DFT results

When orthorhombic ScGe2 (Cmcm) ((001) plane strained biaxially by +1%) is calculated with r2SCAN+D3(BJ), the volume per atom is 18.3 Å³/atom.